First-principles data

With HSE06, we obtain for Cs2Cd2AsP (P4mm) a theoretical E_gap of 0.93 eV.

Calculations on KTl2ZnF5 (Immm) with r2SCAN yield an E_above_hull of 46 meV per atom, a cohesive energy of the solid of 3.57 eV/atom, a density ρ of 6.38 g cm⁻³ and an energy of formation including the spin-orbit interaction of -2.324 eV/atom.

Calculations on V5Sb4 (I4/m) with r2SCAN yield a max. phonon frequency of 282 cm⁻¹, a mean phonon frequency of 171 cm⁻¹, a Debye temperature from the mean lattice vibrational frequency of 327 K, a maximum phonon gap width Δω_max of 25 cm⁻¹, a zero-point vibrational energy of 31.7 meV per atom and a heat capacity per unit mass at constant volume and 298 K of 0.284 J/(g K).

Calculations on Sr3CaBr8 (I4/mmm) (uniaxially strained by +3% along [001]) with B1WC yield a theoretical direct band gap of 5.054 eV.

Calculations on a (010) slab of CoAsS (Pmn21) (S-terminated, with Co beneath) with r2SCAN yield an isotropic surface stress f (tensile positive) of 1.0 N/m.

With r2SCAN+rVV10, we obtain for InS (R-3m) a shortest In–S bond length of 2.52 Å.

With r2SCAN+U, we obtain for Ba2Ac2Mn4O11 (Cmmm) a magnitude of the Mn spin magnetic moment with spin-orbit coupling of 3.31 μ_B.

With r2SCAN+U, we obtain for Sm2MnTiO6 (P21/c) a second-order elastic constant C46 of -0.1 GPa.

Calculations on Al2TiN3 (Cmmm) (keeping the Sc2TiN3 lattice) with HSE06 yield a theoretical E_gap of 0.00 eV.

With r2SCAN, we obtain for CoRh2Al3 (P4/mmm) a site-resolved magnetic moment (Co) of 0.70 μ_B.

Calculations on holes in C3H9Li2NO7S (P-1) with HSE06 with spin–orbit coupling (remark: The holes are so heavy that they may hop rather than move in bands, which the calculation assumes) yield a maximum power factor divided by relaxation time at 300 K of 1.4 ×10¹⁰ W/(m K² s), a maximum power factor divided by relaxation time at 600 K of 2.0 ×10¹⁰ W/(m K² s) and a maximum power factor divided by relaxation time at 900 K of 2.0 ×10¹⁰ W/(m K² s).

Calculations on NbReSe2Te2 (P3m1) with optB88-vdW yield a magnetic moment per atom of 0.00 μB/atom.

Calculations on electrons in K2PdH4 (I4/mmm) with r2SCAN with spin–orbit coupling yield a Seebeck coefficient S at T = 900 K and doping concentration 1e+18 cm⁻³ of -688 uV/K, a Seebeck coefficient S at T = 900 K and doping concentration 1e+19 cm⁻³ of -490 uV/K, a Seebeck coefficient S at T = 900 K and doping concentration 1e+20 cm⁻³ of -298 uV/K and a Seebeck coefficient S at T = 900 K and doping concentration 1e+21 cm⁻³ of -130 uV/K.

With r2SCAN+U, we obtain for Mn4OF6 (P63mc) an EFG tensor eigenvalue V_zz for O of 0.31 ×10²¹ V/m², a quadrupole asymmetry parameter for oxygen of 0.22, a modulus of the oxygen nuclear quadrupole coupling e²Qq/h of 0.193 MHz and a highest-frequency O NQR line of 0.057 MHz.

Calculations on K3IrO3 (P63/mmc) with r2SCAN yield an effective mass of holes in the a–b plane of 44 m_e and a m_h* (∥ c) of 3.0 m_e.

With r2SCAN, we obtain for V3Zn4 (P21/m) a second-order elastic constant C44 of 84.5 GPa, a second-order elastic constant C55 of 85.6 GPa, a second-order elastic constant C66 of 45.6 GPa, a second-order elastic constant C15 of 3.8 GPa, a second-order elastic constant C25 of 20.9 GPa and a second-order elastic constant C35 of -34.6 GPa.